{"compound": "Ba2LaAuO6", "space_group": "Fm-3m", "method": "DFT (r2SCAN)", "cell volume V (Z = 4) [Å³]": 636.4}
{"compound": "HfTaW4C4", "space_group": "P2/m", "method": "DFT-PBEsol", "cell volume V [Å³]": 119.4, "number of formula units Z": 1}
{"compound": "Fe2PtPd3Ni2", "space_group": "Pmmm", "method": "DFT (r2SCAN)", "cell volume V (Z = 1) [Å³]": 106.9}
{"compound": "lutetium sulfide", "space_group": "R-3", "method": "WC", "cell volume V (hexagonal axes) [Å³]": 717.9, "number of formula units Z": 6, "volume per atom [Å³]": 23.93}
{"compound": "samarium tantalate", "space_group": "Cmc2_1", "method": "r2SCAN+rVV10", "cell volume V (Z = 4) [Å³]": 312.7}
{"compound": "Al3PO7", "space_group": "R3m", "method": "hybrid DFT (HSE06)", "cell volume V (hexagonal axes, 33 atoms) [Å³]": 333.7}
{"compound": "Ba2Bi2O7", "space_group": "Imma", "method": "DFT (r2SCAN)", "cell volume V (Z = 4) [Å³]": 725.5}
{"compound": "ZnIn2SnN4", "space_group": "Pmn2_1", "method": "r2SCAN+rVV10", "cell volume V [Å³]": 230.2, "number of atoms in the cell": 16, "volume per atom [Å³]": 14.39}
{"compound": "monoclinic manganese metavanadate", "method": "r2SCAN+U", "cell volume V (18 atoms) [Å³]": 203.0, "volume per atom [Å³]": 11.28}
{"compound": "Ag2ScInBr6", "space_group": "R3", "method": "DFT (r2SCAN)", "cell volume V (hexagonal axes) [Å³]": 898.6, "number of atoms in the cell": 30, "volume per atom [Å³]": 29.95}
{"compound": "Al2Mo3W2", "space_group": "R-3m", "method": "hybrid DFT (HSE06)", "cell volume V (hexagonal axes, Z = 3) [Å³]": 324.6}
{"compound": "beta-Nb2N", "space_group": "P-31m", "method": "PET-MAD-S 1.6 (machine-learned potential)", "cell volume V [Å³]": 121.8, "number of atoms in the cell": 9}
{"compound": "VAl5", "space_group": "P6_322", "method": "MACE-MPA-0 (machine-learned potential)", "cell volume V [Å³]": 179.9, "number of atoms in the cell": 12}
{"compound": "Ba2Pt", "space_group": "R-3m", "method": "SevenNet-l3i5 (machine-learned potential)", "cell volume V (hexagonal axes, Z = 3) [Å³]": 441.1, "volume per atom [Å³]": 49.01}
{"compound": "Pt4NiCd", "space_group": "P4/mmm", "method": "MACE-MPA-0 (machine-learned potential)", "cell volume V (6 atoms) [Å³]": 92.92, "volume per atom [Å³]": 15.49}
{"compound": "MgCdZn2S4", "space_group": "Pm", "method": "DFT-PBEsol", "cell volume V [Å³]": 170.9, "number of atoms in the cell": 8}
{"compound": "La3AuGa2", "space_group": "P4/mmm", "method": "DFT (LDA)", "cell volume V (6 atoms) [Å³]": 148.4, "volume per atom [Å³]": 24.73}
{"compound": "LaZrAs2", "space_group": "R-3m", "method": "DFT (r2SCAN)", "cell volume V (hexagonal axes, Z = 3) [Å³]": 292.1, "volume per atom [Å³]": 24.34}
{"compound": "ZnTiI6", "space_group": "R-3", "method": "DFT (LDA)", "cell volume V (hexagonal axes) [Å³]": 751.2, "number of formula units Z": 3}
{"compound": "BeCu2GeTeSe3", "space_group": "P1", "method": "DFT-PBEsol", "cell volume V [Å³]": 168.8, "number of formula units Z": 1}
{"compound": "GdBe2Ge2", "space_group": "I4/mmm", "method": "DFT (r2SCAN)", "cell volume V [Å³]": 158.8, "number of formula units Z": 2, "volume per atom [Å³]": 15.88}
{"compound": "Cu4SO", "space_group": "P-43m", "method": "PBE+U", "cell volume V [Å³]": 98.20, "number of formula units Z": 1}
{"compound": "NaZnP", "space_group": "P6_3/mmc", "method": "DFT (LDA)", "cell volume V (Z = 2) [Å³]": 112.5}
{"compound": "TiSnS4", "space_group": "P3m1", "method": "rVV10", "cell volume V [Å³]": 131.4, "number of formula units Z": 1}
{"compound": "Li4Bi4SeS3", "space_group": "Cm", "method": "PET-OMAD-S+D3(BJ) (machine-learned potential)", "cell volume V (24 atoms) [Å³]": 536.2, "volume per atom [Å³]": 22.34}
{"compound": "LaAc", "space_group": "P4/mmm", "method": "DFT (r2SCAN)", "cell volume V (2 atoms) [Å³]": 82.79}
{"compound": "bcc sulfur hexafluoride", "space_group": "Im-3m", "method": "rev-vdW-DF2", "remark": "doubtful: two programs disagree under rev-vdW-DF2", "cell volume V (Z = 2) [Å³]": 196.5}
{"compound": "Mg3Zn3S2Se2Te2", "space_group": "P1", "method": "DFT (r2SCAN)", "cell volume V [Å³]": 303.2, "number of formula units Z": 1, "volume per atom [Å³]": 25.27}
{"compound": "TlY2AgS4", "space_group": "Cmcm", "method": "DFT (r2SCAN)", "cell volume V (32 atoms) [Å³]": 774.4, "volume per atom [Å³]": 24.20}
{"compound": "UNiSb", "space_group": "P63/mmc", "method": "MACE-MPA-0 (machine-learned potential)", "cell volume V (6 atoms) [Å³]": 115.7}
{"compound": "ottemannite (tin sesquisulfide)", "method": "DFT (r2SCAN)", "cell volume V [Å³]": 497.7, "number of formula units Z": 4}
{"compound": "In2Al2NP3", "space_group": "Pmm2", "method": "HISS", "cell volume V [Å³]": 156.7, "number of atoms in the cell": 8, "volume per atom [Å³]": 19.59}